compound, symmetry, functional, result
cubic Ag3As (trisilver arsenide), Pm-3m, PBEsol, unit cell volume (Z = 1) 68.06 Å³
monoclinic ZnP2O6 (zinc metaphosphate), C2/c, PBE, unit cell volume 431.4 Å³; number of formula units Z 4; volume per atom 11.98 Å³
triclinic SrGa2(SeO3)4, P-1, r2SCAN, unit cell volume (Z = 2) 523.6 Å³
CaCuGaAl2, I4mm, PET-OMat-S (machine-learned potential), unit cell volume (Z = 2) 187.9 Å³; volume per atom 18.79 Å³
cubic BaMn7O12, Im-3, PBE+U, unit cell volume (40 atoms) 437.2 Å³
hexagonal SrAuSn, P-6m2, PBEsol, unit cell volume 78.12 Å³; number of atoms in the cell 3
CdGeN2, I-42d, PET-MAD-S 1.6 (machine-learned potential), unit cell volume 209.1 Å³; number of atoms in the cell 16; volume per atom 13.07 Å³
tetragonal Mo2SiO7, P4/mbm, r2SCAN+rVV10, unit cell volume 237.6 Å³; number of atoms in the cell 20